compound  space group  method  remark  magnetic moment [μB per formula unit]
sodium manganese trifluoride  P1  r²SCAN  -  3.33
LaGaSi  I41md  r²SCAN  -  0.00
ScZrGe  P4/nmm  r²SCAN  -  0.00
K<sub>4</sub>CoGe<sub>2</sub>O<sub>7</sub>  P-1  PBE+U  another spin order may be lower  3.00
RbPtF6  P-1  r²SCAN  -  1.00
KInBr2  Cmcm  optB86b-vdW  -  0.00
Cs<sub>3</sub>VF<sub>8</sub>  Cm  r²SCAN+U  -  0.00
η2-CuAl  -  r²SCANh  -  0.00
barium monoxide  I4<sub>1</sub>md  r²SCANh  -  0.00
FeRhAl<sub>2</sub>  P4/mmm  revTPSS  the magnetic order is undecided  0.46
manganese monoxide  P4<sub>2</sub>/mmc  HSE  not the ground state  4.95
TlBiS3  Pnma  r²SCAN+rVV10  -  0.00
FeCo<sub>2</sub>Pt<sub>5</sub>Ni<sub>2</sub>  P4/mmm  HSE  another spin order may be lower  11.46
Ca<sub>4</sub>CoO<sub>5</sub>  R-3m  r²SCAN+U+rVV10  the magnetic order is undecided  3.0
FeNi<sub>3</sub>Pd<sub>12</sub>  P4/mmm  r²SCAN  -  10.34
Tb<sub>6</sub>C<sub>3</sub>Se<sub>2</sub>  C2/m  r²SCAN  4f moments left out; the magnetic order is undecided  1.05
YbB6  Pm-3m  r²SCANh  -  0.00
MnPd2  Pnma  r²SCAN  -  0.00
Pd<sub>9</sub>HgTlPb  I4mm  r²SCAN  -  0.00
Na<sub>2</sub>LiRhSn<sub>4</sub>  P4/mmm  r²SCAN+rVV10  -  0.00
Ag2CrGe8Te11  P1  r²SCAN  -  2.74
SrBe<sub>2</sub>N<sub>2</sub>  I4/mcm  r²SCAN  -  0.00
La<sub>2</sub>(CN<sub>2</sub>)NBr  Cmmm  r²SCAN  -  0.00
Ni<sub>2</sub>SiO<sub>5</sub>  C2/m  HSE  the magnetic order is undecided  2.0
CdNi<sub>2</sub>TeO<sub>6</sub>  R3  r²SCAN+U  -  0.00
Nb<sub>2</sub>Mo<sub>2</sub>O<sub>11</sub>  Imm2  r²SCAN+rVV10  -  0.00
NaAgMgSiO4  Pc  r²SCAN+rVV10  -  0.00
TiCrCN  R3m  GGA-PBEsol  not the ground state  1.50
CrFe<sub>5</sub>Pd  R3m  r²SCAN  doubtful; another spin order may be lower  12.52
AuIn<sub>2</sub>SnP<sub>3</sub>  P3m1  r²SCAN+rVV10  -  0.00
MnNi  Amm2  optB88-vdW  -  0.00
V<sub>2</sub>ZrS<sub>5</sub>Te  P3m1  r²SCAN+rVV10  another spin order may be lower  1.99